DFT results

crystal & space group & system & functional & remark & result \\
\hline
cubic Ir$_{7}$Ni & #225 & - & DFT-PBEsol & - & ρ(300 K) 8.8 μΩ·cm \\
orthorhombic silver metasilicate & #19 & point defect As$_{\mathrm{Si}}$, in equilibrium with the phases into which the crystal would decompose & r²SCAN with HSE06 band edges & - & defect formation energy at the valence band maximum (q = 0) 1.97 eV; defect formation energy at the valence band maximum (q = -1) 3.96 eV \\
cubic AgMg$_{3}$Se$_{4}$ & #221 & - & DFT (r2SCAN) & - & ⟨q$_{Bader}$⟩(Ag) 0.43 e; ⟨q$_{Bader}$⟩(Mg) 1.69 e; ⟨q$_{Bader}$⟩(Se) -1.37 e \\
tetragonal zinc aluminum telluride & #111 & - & r²SCAN and r²SCAN+rVV10 & signs depend on the cell's orientation & electronic part of the linear electro-optic coefficient r$_{63}$ -2.72 pm/V; electronic part of the linear electro-optic coefficient r$_{41}$ -2.70 pm/V \\